First-principles data

| crystal | space group | case | functional | result |
|---|---|---|---|---|
| V2Ni6Ru | C2/m | - | r2SCAN | electrons per atom (filled shells, V 3d) 3.9; band centre from the Fermi level (filled shells, V 3d) -2.50 eV; electrons per atom (filled shells, Ni 3d) 8.8; band centre from the Fermi level (filled shells, Ni 3d) -2.23 eV; electrons per atom (filled shells, Ru 4d) 7.4; band centre from the Fermi level (filled shells, Ru 4d) -3.28 eV |
| wurtz-stannite copper zinc silicon sulfide | - | antisite silicon on the zinc sublattice | r2SCAN with HSE06 band edges | unpaired electrons (charge +2) 0.00; unpaired electrons (charge +1) 1; unpaired electrons (charge 0) 0.00; unpaired electrons (charge -1) 1; unpaired electrons (charge -2) 0.00 |